1. CsRb2BAs2 [C2/c, no. 15]: r2SCAN+rVV10 principal EFG component Vzz at the As site -2.62 ×10²¹ V/m², quadrupole asymmetry parameter for arsenic 0.17, abs(CQ) for As 19.7 MHz, max. NQR freq. (As) 9.91 MHz
2. Fe2TiTe3 [P2_1/m, no. 11]: r2SCAN+rVV10 principal EFG component Vzz at the Ti site -1.56 ×10²¹ V/m², quadrupole asymmetry parameter for titanium 0.37, abs(CQ) for Ti 9.31 MHz, max. NQR freq. (Ti) 1.97 MHz
3. NbW2MoB4 [Amm2, no. 38]: r2SCAN principal EFG component Vzz at the Nb site 0.91 ×10²¹ V/m², quadrupole asymmetry parameter for niobium 0.44, abs(CQ) for Nb 7.00 MHz, max. NQR freq. (Nb) 1.15 MHz, principal EFG component Vzz at the W site 4.93 ×10²¹ V/m², quadrupole asymmetry parameter for tungsten 0.75
4. Nb2WGa2 [P4/mbm]: r2SCAN principal EFG component Vzz at the Nb site -1.85 ×10²¹ V/m², quadrupole asymmetry parameter for niobium 0.08, abs(CQ) for Nb 14.3 MHz, max. NQR freq. (Nb) 2.39 MHz, principal EFG component Vzz at the W site 8.77 ×10²¹ V/m², quadrupole asymmetry parameter for tungsten 0.00